With r²SCAN, we obtain for ZnCu2SiTe2Se2 (Fmm2, no. 42) an elastic constant C44 of 38.5 GPa, an elastic constant C55 of 40.0 GPa and an elastic constant C66 of 18.6 GPa.

Calculations on LaPdAgAl2 (P4/nmm) with r²SCAN yield a λ_dip (reflectance) of 390 nm and a reflectance at the local minimum of the reflection spectrum of 30 %.

With r2SCAN+rVV10, we obtain for SnCuBa2S5 (Cmc21, no. 36) a 5p orbital population per Ba atom (occupied states) of 6.0, a centroid of the occupied Ba 5p PDOS (E_F = 0) of -12.12 eV, a 3d orbital population per Cu atom (occupied states) of 9.5, a centroid of the occupied Cu 3d PDOS (E_F = 0) of -2.35 eV, a 5s orbital population per Sn atom (occupied states) of 1.2 and a centroid of the occupied Sn 5s PDOS (E_F = 0) of -8.01 eV.

With r²SCAN, we obtain for Pd15MnHf4 (P4/mmm, no. 123) a volume per atom of 16 Å^3/atom.